{"formula": "Sr3Pt2O6", "sg": "C2/c", "xc": "r²SCAN", "RMS atomic displacement (O, a axis, 298 K) [Å]": 0.082, "r.m.s. amplitude of vibration of oxygen parallel to the b axis at 298 K [Å]": 0.094, "298 K rms displacement ⟨u_c²⟩^(1/2) of oxygen atoms [Å]": 0.078}